Formula	Theory	Remark	Electrical resistivity at 300 K from the Kubo-Greenwood formula [μΩ-cm]
a-Mo–B (62 at.% Mo and 38 at.% B)	DFT (r2SCAN)	a learned potential made the glass	150
a-Ni–Al–Nb–Ta (61 at.% Ni, 25 at.% Al, 9 at.% Nb and 5 at.% Ta)	DFT (r2SCAN)	a learned potential made the glass; some cells are partly ordered	162